crystal & space group & method & result \\
\hline
Au3 Ba3 Ge2 In6 Si1 & #42 & PET-OMat-S (machine-learned potential) & unit cell volume 1589 Å³; number of atoms in the cell 60; volume per atom 26.48 Å³ \\
PdTaVS6 & Cm & r2SCAN+rVV10 & unit cell volume 334.4 Å³; number of formula units Z 2 \\
HfTaSi & Pnma & DFT-PBEsol & unit cell volume 207.3 Å³; number of formula units Z 4 \\
C1 Ge1 Si6 & #8 & GFN1-xTB (tight binding) & unit cell volume 305.0 Å³; number of formula units Z 2 \\